The (01-12) face of potassium hexafluoroaurate(V) (KAuF6) (R-3m) (F termination above 2 F, from the bulk band edges) was studied in r²SCAN, where its conduction band minimum below the vacuum level equals 6.72 eV.

Within r²SCAN, the (100) surface of MnPt3O6 (Cmmm) (ending in half a plane of O over half a plane of Pt, half a plane of O and MnPtO2, from the bulk band edges) is found to have a conduction band minimum below the vacuum level of 5.38 eV.

A two-dimensional crystal of SnPtSe4 (C2/m) (2-layer slab) was studied in optB88-vdW, where its conduction band minimum below the vacuum level equals 4.94 eV.

A sheet of CaPb2Br6 (C2/m) (2 layers) was studied in HSE, where its conduction band minimum below the vacuum level equals 3.41 eV.

The (100) surface of SrTa2O6 (Pnma) (ending in 2 O over Sr, from the bulk band edges) was studied in r²SCAN, where its conduction band minimum below the vacuum level equals 3.09 eV.

Within HSE, the Mg3ZnTe4 (100) surface (P-43m) (half a plane of Mg termination above 2 Te, from the bulk band edges) is found to have a conduction band minimum below the vacuum level of 4.39 eV.

The (10-11) surface of BaSrSeS (R3m) (ending in half a plane of Ba over Se, from the bulk band edges) was studied in HSE, where its conduction band minimum below the vacuum level equals 1.40 eV.

The (100) face of zhangpeishanite (barium chlorofluoride) (half a plane of BaClF termination above BaClF, from the bulk band edges) was studied in HSE, where its conduction band minimum below the vacuum level equals 0.41 eV.

the CdZn3O4 (010) surface (Pmn21) (CdZnO termination above O, from the bulk band edges) was studied in HSE, where its conduction band minimum below the vacuum level equals 4.53 eV.

Within r²SCAN, the Mg2ZnS3 (33-1) surface (Cc) (Mg2ZnS3 termination above Mg2ZnS3, from the bulk band edges) is found to have a conduction band minimum below the vacuum level of 3.05 eV.

Within HSE, the (11-1) surface of AgGaTeSe (Cc) (ending in Ag over Se, from the bulk band edges) is found to have a conduction band minimum below the vacuum level of 4.33 eV.

The (11-20) surface of BaBAsO5 (P3121) (ending in half a plane of O over BaAs (out of BaBAs), 2 O and 2 B, from the bulk band edges) was studied in HSE, where its conduction band minimum below the vacuum level equals 2.24 eV.